Computed values

Compound  Symmetry  Method  Result
orthorhombic ZrPdSb  Pnma, no. 62  DFT-r2SCAN  stiffness matrix element C11 178 GPa; stiffness matrix element C12 124 GPa; stiffness matrix element C13 91.0 GPa; stiffness matrix element C22 182 GPa; stiffness matrix element C23 126 GPa; stiffness matrix element C33 213 GPa
orthorhombic La5RuSi2  Pbam, no. 55  DFT-r2SCAN  stiffness matrix element C44 34.8 GPa; stiffness matrix element C55 21.6 GPa; stiffness matrix element C66 25.8 GPa
ErHCl  R-3m  r²SCAN+rVV10  stiffness matrix element C11 108 GPa; stiffness matrix element C12 45.0 GPa; stiffness matrix element C13 12.7 GPa; stiffness matrix element C33 42.8 GPa; stiffness matrix element C14 6.1 GPa
cubic DyCu4In  F-43m, no. 216  DFT-r2SCAN  stiffness matrix element C11 181 GPa; stiffness matrix element C12 85.9 GPa; stiffness matrix element C44 67.7 GPa
orthorhombic Cu2HgSiS4  Pmn2_1, no. 31  DFT-r2SCAN  stiffness matrix element C11 121 GPa; stiffness matrix element C12 61.1 GPa; stiffness matrix element C13 53.4 GPa; stiffness matrix element C22 115 GPa; stiffness matrix element C23 49.4 GPa; stiffness matrix element C33 154 GPa
monoclinic CuGaTeS  Cc, no. 9  DFT-r2SCAN  stiffness matrix element C44 46.2 GPa; stiffness matrix element C55 46.4 GPa; stiffness matrix element C66 22.0 GPa; stiffness matrix element C15 -1.7 GPa; stiffness matrix element C25 1.8 GPa; stiffness matrix element C35 -0.4 GPa
AlSiO3  P-31m  DFT-r2SCAN  stiffness matrix element C11 387 GPa; stiffness matrix element C12 99.8 GPa; stiffness matrix element C13 76.2 GPa; stiffness matrix element C33 260 GPa; stiffness matrix element C44 63.6 GPa; stiffness matrix element C15 -22.7 GPa
Sc2Ni3Si  R-3m  DFT-r2SCAN  stiffness matrix element C11 291 GPa; stiffness matrix element C12 81.1 GPa; stiffness matrix element C13 92.1 GPa; stiffness matrix element C33 297 GPa; stiffness matrix element C44 66.5 GPa; stiffness matrix element C14 1.6 GPa